Computed values

When V3Ru4Si (#166) is calculated with r2SCAN, the optical reflectivity R at 450 nm is 60 %, the optical reflectivity R at 550 nm is 61 %, the optical reflectivity R at 633 nm is 62 % and the optical reflectivity R at 650 nm is 61 %.
We ran r2SCAN on Ca2LaRuC4 (#12) and found that its optical reflectivity R at 450 nm is 41 %, its optical reflectivity R at 550 nm is 40 %, its optical reflectivity R at 633 nm is 36 % and its optical reflectivity R at 650 nm is 35 %.
When Mo5Pt3 (Cmmm) is calculated with r2SCAN, the optical reflectivity R at 450 nm is 61 %, the optical reflectivity R at 550 nm is 63 %, the optical reflectivity R at 633 nm is 65 % and the optical reflectivity R at 650 nm is 66 %.
When MnCuAuZn (F-43m) is calculated with r2SCAN, the optical reflectivity R at 450 nm is 31 %, the optical reflectivity R at 550 nm is 58 %, the optical reflectivity R at 633 nm is 74 % and the optical reflectivity R at 650 nm is 75 %.
When Zr3ZnAl2 (#123) is calculated with r2SCAN, the optical reflectivity R at 450 nm is 50 %, the optical reflectivity R at 550 nm is 49 %, the optical reflectivity R at 633 nm is 51 % and the optical reflectivity R at 650 nm is 52 %.
We ran r2SCAN on HfPdAg (#63) and found that its optical reflectivity R at 450 nm is 44 %, its optical reflectivity R at 550 nm is 44 %, its optical reflectivity R at 633 nm is 42 % and its optical reflectivity R at 650 nm is 41 %.
We ran r2SCAN+rVV10 on BaLa2CuS4 (#63) and found that its optical reflectivity R at 450 nm is 24 %, its optical reflectivity R at 550 nm is 19 %, its optical reflectivity R at 633 nm is 16 % and its optical reflectivity R at 650 nm is 16 %.
When Ir2FeGa (#123) is calculated with r2SCAN, the optical reflectivity R at 450 nm is 52 %, the optical reflectivity R at 550 nm is 51 %, the optical reflectivity R at 633 nm is 49 % and the optical reflectivity R at 650 nm is 49 %.
When TaRhAu (#44) is calculated with r2SCAN, the optical reflectivity R at 450 nm is 54 %, the optical reflectivity R at 550 nm is 52 %, the optical reflectivity R at 633 nm is 46 % and the optical reflectivity R at 650 nm is 45 %.
We ran r2SCAN on Pt3Sn (#194) and found that its optical reflectivity R at 450 nm is 57 %, its optical reflectivity R at 550 nm is 55 %, its optical reflectivity R at 633 nm is 54 % and its optical reflectivity R at 650 nm is 54 %.
When platinum monogermanide (#12) is calculated with r2SCAN, the optical reflectivity R at 450 nm is 54 %, the optical reflectivity R at 550 nm is 55 %, the optical reflectivity R at 633 nm is 58 % and the optical reflectivity R at 650 nm is 59 %.
We ran r2SCAN on ScZr2Si2 (#127) and found that its optical reflectivity R at 450 nm is 45 %, its optical reflectivity R at 550 nm is 49 %, its optical reflectivity R at 633 nm is 51 % and its optical reflectivity R at 650 nm is 51 %.
We ran r2SCAN on Zr6CuAu (#200) and found that its optical reflectivity R at 450 nm is 59 %, its optical reflectivity R at 550 nm is 68 %, its optical reflectivity R at 633 nm is 68 % and its optical reflectivity R at 650 nm is 69 %.
When HoGa3 (#166) is calculated with r2SCAN, the optical reflectivity R at 450 nm is 69 %, the optical reflectivity R at 550 nm is 70 %, the optical reflectivity R at 633 nm is 72 % and the optical reflectivity R at 650 nm is 72 %.
We ran r2SCAN on Sc2TiAuN (#123) and found that its optical reflectivity R at 450 nm is 48 %, its optical reflectivity R at 550 nm is 52 %, its optical reflectivity R at 633 nm is 48 % and its optical reflectivity R at 650 nm is 47 %.
When CaPd5In2 (#71) is calculated with r2SCAN, the optical reflectivity R at 450 nm is 54 %, the optical reflectivity R at 550 nm is 60 %, the optical reflectivity R at 633 nm is 62 % and the optical reflectivity R at 650 nm is 62 %.
We ran r2SCAN+rVV10 on Sr6Sn2ON (Fm-3m) and found that its optical reflectivity R at 450 nm is 30 %, its optical reflectivity R at 550 nm is 29 %, its optical reflectivity R at 633 nm is 25 % and its optical reflectivity R at 650 nm is 24 %.
We ran r2SCAN on Ca2ScPt4Ga3 (P-4m2) and found that its optical reflectivity R at 450 nm is 48 %, its optical reflectivity R at 550 nm is 50 %, its optical reflectivity R at 633 nm is 59 % and its optical reflectivity R at 650 nm is 58 %.
When MgMoFe4 (#216) is calculated with r2SCAN, the optical reflectivity R at 450 nm is 61 %, the optical reflectivity R at 550 nm is 61 %, the optical reflectivity R at 633 nm is 53 % and the optical reflectivity R at 650 nm is 53 %.
When Pd8Au (I4/mmm) is calculated with r2SCAN, the optical reflectivity R at 450 nm is 64 %, the optical reflectivity R at 550 nm is 69 %, the optical reflectivity R at 633 nm is 71 % and the optical reflectivity R at 650 nm is 72 %.
When Sr2Au4Zn3Ge (#115) is calculated with r2SCAN, the optical reflectivity R at 450 nm is 71 %, the optical reflectivity R at 550 nm is 71 %, the optical reflectivity R at 633 nm is 73 % and the optical reflectivity R at 650 nm is 72 %.
When CrSi2-type niobium digermanide is calculated with r2SCAN, the optical reflectivity R at 450 nm is 57 %, the optical reflectivity R at 550 nm is 58 %, the optical reflectivity R at 633 nm is 59 % and the optical reflectivity R at 650 nm is 58 %.
When Sc5Ru4Au (#123) is calculated with r2SCAN, the optical reflectivity R at 450 nm is 42 %, the optical reflectivity R at 550 nm is 43 %, the optical reflectivity R at 633 nm is 41 % and the optical reflectivity R at 650 nm is 42 %.
When Y6ZnGa2 (#71) is calculated with r2SCAN, the optical reflectivity R at 450 nm is 47 %, the optical reflectivity R at 550 nm is 51 %, the optical reflectivity R at 633 nm is 51 % and the optical reflectivity R at 650 nm is 51 %.
We ran r2SCAN on Hf4Ni3Al16 (P4/mmm) and found that its optical reflectivity R at 450 nm is 53 %, its optical reflectivity R at 550 nm is 54 %, its optical reflectivity R at 633 nm is 55 % and its optical reflectivity R at 650 nm is 56 %.
We ran r2SCAN on Pd8GaBi2 (#12) and found that its optical reflectivity R at 450 nm is 54 %, its optical reflectivity R at 550 nm is 59 %, its optical reflectivity R at 633 nm is 62 % and its optical reflectivity R at 650 nm is 62 %.
We ran r2SCAN on Ba2Ir2InSn3 (#8) and found that its optical reflectivity R at 450 nm is 40 %, its optical reflectivity R at 550 nm is 42 %, its optical reflectivity R at 633 nm is 48 % and its optical reflectivity R at 650 nm is 49 %.
We ran r2SCAN on NiCu5 (#38) and found that its optical reflectivity R at 450 nm is 61 %, its optical reflectivity R at 550 nm is 65 %, its optical reflectivity R at 633 nm is 68 % and its optical reflectivity R at 650 nm is 69 %.
When Sr2Sn2Bi (#127) is calculated with r2SCAN+rVV10, the optical reflectivity R at 450 nm is 48 %, the optical reflectivity R at 550 nm is 56 %, the optical reflectivity R at 633 nm is 56 % and the optical reflectivity R at 650 nm is 54 %.
We ran r2SCAN on Ca2Pd3Al4Si (#115) and found that its optical reflectivity R at 450 nm is 57 %, its optical reflectivity R at 550 nm is 62 %, its optical reflectivity R at 633 nm is 65 % and its optical reflectivity R at 650 nm is 66 %.
When Ag4Zn3Al2 (#2) is calculated with r2SCAN, the optical reflectivity R at 450 nm is 69 %, the optical reflectivity R at 550 nm is 66 %, the optical reflectivity R at 633 nm is 67 % and the optical reflectivity R at 650 nm is 67 %.
We ran r2SCAN on GdFe2Si2 (#139) and found that its optical reflectivity R at 450 nm is 41 %, its optical reflectivity R at 550 nm is 45 %, its optical reflectivity R at 633 nm is 47 % and its optical reflectivity R at 650 nm is 47 %.